Simulation summary

We ran r²SCAN on AlFeRh2 (space group I4/mmm) and found that its net spin moment is 1.14 μB per atom.
When AgNiBa6 (space group P-31c) is calculated with r²SCAN, the net spin moment is 0.01 μB per atom.
We ran r²SCAN on Rh3GdSi2 (space group P6/mmm) and found that its net spin moment is 1.18 μB per atom.
We ran r2SCAN+U on MoSiO5 (space group P4/n) and found that its net spin moment is 0.00 μB per atom.
We ran r2SCAN+rVV10 on laitakarite (Bi4Se3) (space group R-3m) and found that its net spin moment is 0.00 μB per atom.
We ran r²SCAN on FrGd2F7 (space group Cmmm) and found that its net spin moment is 0.00 μB per atom.
When Ti3GeO8 (space group Cmmm) is calculated with r2SCANh, the net spin moment is 0.00 μB per atom.
When Bi2TlRbSe4 (space group R-3m) is calculated with r2SCAN+rVV10, the net spin moment is 0.00 μB per atom.
We ran r2SCAN+rVV10 on BiSbTe3 (space group C2/m) and found that its net spin moment is 0.00 μB per atom.
We ran r²SCAN on Pu3MgTl2O12 (space group C2/m) and found that its net spin moment is 0.00 μB per atom.
When PuYCl6 (space group C2) is calculated with r2SCAN+rVV10, the net spin moment is 0.62 μB per atom.
When U3Si2C2 (space group I4/mmm) is calculated with r²SCAN, the net spin moment is 0.21 μB per atom.
We ran HSE06+D3 on ZnBe3Po4 (space group Pmn21) and found that its net spin moment is 0.00 μB per atom.
When the thortveitite-type Er2Si2O7 (110) surface (5.3 Å film) is calculated with PBEsol, the net spin moment is 0.55 μB per atom.
We ran HSEsol on Ca7MnSn4Se16 (space group C2/m) (remark: the magnetic order is undecided) and found that its net spin moment is 0.18 μB per atom.
We ran PBEsol on MgFeNi2C (space group P4/mmm) (-1% uniaxial strain along [100]) and found that its net spin moment is 0.02 μB per atom.
When AuAgCF6 (space group P-1) is calculated with r2SCAN+rVV10, the net spin moment is 0.01 μB per atom.
When LaCoSn2 (space group Pnma) is calculated with r²SCAN, the net spin moment is 0.00 μB per atom.
We ran r2SCAN+rVV10 on Y6TeO12 (space group R-3) and found that its net spin moment is 0.00 μB per atom.
When YCrS3 (space group Pnma) is calculated with r²SCAN, the net spin moment is 0.60 μB per atom.
When calcite-type FeBO3 is calculated with r2SCAN+U, the net spin moment is 0.00 μB per atom.
When ordered Hf0.5Ti1.5Zn (space group P-3m1) is calculated with r2SCAN-L (remark: doubtful), the net spin moment is 0.52 μB per atom.
When TiSr2Na4As4 (space group Cc) is calculated with HSE06, the net spin moment is 0.00 μB per atom.
We ran r²SCAN on Cu9Ti2O22B6 (space group P-1) and found that its net spin moment is 0.00 μB per atom.
We ran HSE06 on Rh3Mn2Ge (space group P-3m1) (at 9 GPa) and found that its net spin moment is 1.57 μB per atom.
When Mo2GdTlO8 (space group P-3m1) is calculated with r²SCAN, the net spin moment is 0.58 μB per atom.
We ran r2SCAN+U on Am3FeO6 (space group Cmc21) and found that its net spin moment is 1.30 μB per atom.
When AuFeSc2 (space group P4/mmm) is calculated with r²SCAN, the net spin moment is 0.26 μB per atom.
When PdSbO4 (space group Cmmm) is calculated with r²SCAN, the net spin moment is 0.00 μB per atom.
We ran r²SCAN on Sc3TiZn4 (space group P4/mmm) and found that its net spin moment is 0.00 μB per atom.
We ran r²SCAN on Ga9Co2Sc3 (space group Immm) and found that its net spin moment is 0.00 μB per atom.
We ran r²SCAN on Heusler SnAg2Li and found that its net spin moment is 0.00 μB per atom.